Calculated properties

r2SCAN meta-GGA gives HfNiPd [Amm2] a ρλ figure of merit along the worst transport axis of 54.7 ×10⁻¹⁶ Ω m². r²SCAN+rVV10 with HSE06 band edges gives tellurium-site nitrogen in rock-salt SrTe (remark: further charges may be stable) a (0/−1) level relative to the valence band maximum of 0.92 eV and a (0/−1) level's depth below the conduction band minimum of 1.53 eV. HSE06 hybrid DFT predicts that a tetragonal AgInSe2 (110)/cubic CdSe (110) junction (remark: not checked against measurements) has an Ev(AgInSe2) - Ev(CdSe) of 0.39 eV and an Ec(AgInSe2) - Ec(CdSe) of -0.11 eV. r²SCAN+rVV10 gives LiTlIn2I4 [P2/m] a minimum Li–I interatomic distance of 3.12 Å, a minimum In–I interatomic distance of 3.35 Å and a minimum Tl–I interatomic distance of 3.38 Å. r2SCAN meta-GGA predicts that Y2Ir3AlSi4 [P-4m2] has a real part of the dielectric constant at a wavelength of 633 nm of -4.2 and an imaginary part of the dielectric constant at a wavelength of 633 nm of 15. r2SCAN meta-GGA predicts that Mg4Pd3Au2 [C2/m] has a volume-specific absorption cross-section σ_abs/V of a small sphere in H₂O (400–700 nm) of 27 μm²/μm³ and a volume-specific absorption cross-section σ_abs/V of a small sphere in H₂O (700–1350 nm) of 3.0 μm²/μm³. r2SCAN meta-GGA gives WMo3 [R-3m] a volume per atom of 15.7 Å³/atom. r2SCAN meta-GGA gives Zr3TiN4 [C2/m] a bulk modulus B0 of 262 GPa. r2SCAN meta-GGA predicts that CdPb3S3Se [R3m] (lattice parameters set to MgPb3S3Se values) has a lowest optical-branch frequency at the BZ center (negative for an imaginary mode) of 39.92 1/cm. r²SCAN+rVV10 shifted to the HSE06 gap gives C10H12N4O5S2Zn [C2/c] an energy at which direct absorption first reaches 1 per micrometre of 4.55 eV, a calculated onset–gap separation (E_onset − E_gap) of 0.03 eV, an energy at which direct absorption first reaches 10 per micrometre of 4.58 eV, a 589 nm absorption coefficient due to k-conserving transitions of 0.00 per μm and an ideal PCE at 0.5 μm absorber thickness (direct transitions only) of 0.0 %. HSE06 hybrid DFT gives Mg6MnAs2 [P-62m] (+1.5% uniaxial strain along [0001]) a magnetic moment per atom of 0.47 μB/atom. mTASK predicts that Ti4NiGaN2 [P-6m2] (ε = -1.5% along [1-100], all other strain components zero) has a density of states within about 0.2 eV of the Fermi energy of 0.579 states/eV per atom.